Crystal & Space group & Method & Remark & Result \\
\hline
NbTa$_2$AsP$_2$ & Amm2 & TM & - & unit cell volume 193.1 Å³; number of formula units Z 2; volume per atom 16.09 Å³ \\
C$_9$H$_6$CrO$_3$ & P2$_1$/m & LDA & - & unit cell volume (Z = 2) 378.6 Å³ \\
GaIrFeHf & F-43m & HSE06 & - & unit cell volume 233.3 Å³; number of atoms in the cell 16 \\
Zn$_5$MgO$_6$ & P3m1 & MACE-MPA-0+D3(BJ) (machine-learned potential) & - & unit cell volume (Z = 1) 145.3 Å³ \\
CaSr$_2$Br$_6$ & C2/m & HSE06+D3 & - & unit cell volume 623.4 Å³; number of atoms in the cell 18; volume per atom 34.63 Å³ \\
Bi$_2$IrLu$_5$ & I4/mcm & r²SCAN & - & unit cell volume (Z = 4) 839.4 Å³ \\
HfPt$_3$Ag$_2$Se$_6$ & P-3m1 & r2SCAN+rVV10 & - & unit cell volume (Z = 1) 249.2 Å³ \\
HgCsBrCl$_2$ & P2$_1$/m & PBEsol & - & unit cell volume (10 atoms) 363.6 Å³; volume per atom 36.36 Å³ \\
ThCa$_2$BrF$_5$ & R-3m & r2SCAN+rVV10 & - & unit cell volume (hexagonal axes) 906.1 Å³; number of atoms in the cell 54; volume per atom 16.78 Å³ \\
Al$_2$Re$_{10}$W$_3$V$_5$ & I4/mmm & r²SCAN & - & unit cell volume 573.6 Å³; number of atoms in the cell 40 \\
InPt$_4$Fe$_3$ & Pmmm & MACE-MPA-0 (machine-learned potential) & - & unit cell volume (Z = 1) 121.1 Å³ \\
Sn2ZrTiO6 & P4mm & r²SCAN & - & unit cell volume (10 atoms) 136.6 Å³ \\
MoF$_3$ & C2/m & r2SCAN+rVV10 & - & unit cell volume 183.4 Å³; number of atoms in the cell 16 \\
Al$_3$Ga$_2$InAs$_5$P & Cm & r²SCAN & - & unit cell volume 558.6 Å³; number of atoms in the cell 24; volume per atom 23.27 Å³ \\
Ni$_6$Pt$_5$Co & Immm & EAM (force field) & - & unit cell volume (Z = 2) 294.1 Å³ \\
Zn$_2$SeTe & P-4m2 & PW91 & - & unit cell volume 105.6 Å³; number of formula units Z 1 \\
cubic perovskite CoRbF$_3$ & - & HSEsol & - & unit cell volume (5 atoms) 67.95 Å³ \\
CuAu-I-type PtMn & - & HSE06+D3 & - & unit cell volume (2 atoms) 28.94 Å³; volume per atom 14.47 Å³ \\
Ni$_4$Y$_7$LaF$_{32}$ & Cm & r2SCAN+U & - & unit cell volume (Z = 2) 1155 Å³ \\
PaTa2 & I4/mmm & r²SCAN & - & unit cell volume (18 atoms) 361.6 Å³; volume per atom 20.09 Å³ \\
Pt$_2$Sn$_3$S$_{10}$ & P-3m1 & rev-vdW-DF2 & - & unit cell volume 315.2 Å³; number of formula units Z 1 \\
SbNbO$_4$ & Cmmm & MACE-MPA-0 (machine-learned potential) & - & unit cell volume 168.2 Å³; number of atoms in the cell 12 \\
Ni$_2$LaDyC$_4$ & Amm2 & SevenNet-l3i5 (machine-learned potential) & - & unit cell volume 209.0 Å³; number of atoms in the cell 16 \\
Zn$_2$PBr & P3m1 & rev-vdW-DF2 & - & unit cell volume (4 atoms) 96.08 Å³ \\
paramontroseite VO$_2$ & - & PET-OMat-S (machine-learned potential) & doubtful: it relaxed to a cell whose proportions differ from the given one's by over 8% & unit cell volume (12 atoms) 136.1 Å³ \\
Li4CdIn2GeTe2S6 & P2 & r²SCAN & - & unit cell volume (16 atoms) 386.9 Å³ \\
Mn$_3$GeTe$_4$ & I-42m & PBEsol & not the ground state & unit cell volume (16 atoms) 482.9 Å³ \\
InKSe$_2$ & I-42d & r2SCAN+rVV10 & - & unit cell volume (16 atoms) 504.3 Å³ \\
Zn2OH(OH) & Cmc21 & r²SCAN & - & unit cell volume 254.6 Å³; number of atoms in the cell 24 \\
CoSr$_3$O$_4$F & I4/mcm & PBE+U & - & unit cell volume (36 atoms) 536.8 Å³; volume per atom 14.91 Å³ \\
L10 PtPd & - & PET-OMAD-S (machine-learned potential) & - & unit cell volume 29.42 Å³; number of atoms in the cell 2 \\
Si$_3$GeC$_6$ & Cm & r²SCAN & - & unit cell volume 203.2 Å³; number of formula units Z 2; volume per atom 10.16 Å³ \\